When Li2AgAsO4 [I-42m] is calculated with r2SCAN, the NN As–O separation is 1.70 Å, the NN Li–O separation is 2.00 Å and the NN Ag–O separation is 2.35 Å.

We ran r²SCAN+U on NiO22Sr2V11 [Pm] and found that its enthalpy of formation is -2.55 eV per atom.

We ran the study of adsorption in BEEF-vdW (on RPBE's structures) on the (10-14) CNTi2 surface [R-3m] (slab: large) and found that its σ_BEEF-vdW(ΔE_ads(H)) is 0.11 eV.

When Ag2GeTe3 [Cmc21] is calculated with r²SCAN + spin-orbit coupling (remark: The undoped crystal's own electrons and holes change the coefficient by 10 μV/K or more up to 10¹⁸ per cm³ at 300 K, up to 10¹⁹ at 600 K and up to 10²⁰ at 900 K, and the second set's often at heavier doping and lower temperature too. Those values, of which some even have their sign reversed, hang on the gap, and on giving electrons and holes the same relaxation time. r2SCAN usually makes a gap too narrow. HSE06 gives these bands a gap of 0.44 eV), the intrinsic Seebeck coefficient along the a axis at room temperature is -265 uV/K, the intrinsic Seebeck coefficient along the a axis at 600 K is -211 uV/K, the intrinsic Seebeck coefficient along the a axis at 900 K is -153 uV/K, the b-axis Seebeck coefficient αb (undoped, T = 300 K) is -124 uV/K, the b-axis Seebeck coefficient αb (undoped, T = 600 K) is -37 uV/K and the b-axis Seebeck coefficient αb (undoped, T = 900 K) is 22 uV/K.

When Ba3Bi4O12 [Im-3m] is calculated with r2SCAN, the bare Drude plasma energy is 3.12 eV, the lowest plasmon excitation energy is 1.66 eV, the above-plasmon transparency window width is 0.23 eV, the solar absorptance at zero transmittance is 61 %, the T_vis of a 10 nm film is 84 % and the average interband ε₂ between 800 and 2500 nm is 4.1.

When gold(I) cyanide (AuCN) [P6mm] (at 300 kelvin) is calculated with r²SCAN+rVV10, the upper cut-off frequency enclosing 50% of the integrated spectral thermal conductivity κ(ω) is 136 cm^-1 and the upper cut-off frequency enclosing 90% of the integrated spectral thermal conductivity κ(ω) is 190 cm^-1.

We ran r²SCAN + spin-orbit coupling on holes in AsCu3S4 [P-43m] (remark: The undoped crystal's own electrons and holes change the coefficient by 10 μV/K or more up to 10²¹ per cm³ at 300 K, up to 10²¹ at 600 K and up to 10²¹ at 900 K, and the second set's often at heavier doping and lower temperature too. Those values hang on the overlap, and on giving electrons and holes the same relaxation time. r2SCAN can close a real gap. HSE06 gives these bands no gap) and found that its thermoelectric power (TEP) at 600 K with doping of 1e+18 per cubic centimetre is 38 uV/K, its thermoelectric power (TEP) at 600 K with doping of 1e+19 per cubic centimetre is 38 uV/K, its thermoelectric power (TEP) at 600 K with doping of 1e+20 per cubic centimetre is 38 uV/K and its thermoelectric power (TEP) at 600 K with doping of 1e+21 per cubic centimetre is 40 uV/K.

We ran r2SCAN on the (100) Cu3MgPd4 surface [P4/mmm] (MgPd2Cu-terminated, with Pd2Cu2 beneath) and found that its electron work function is 4.45 eV.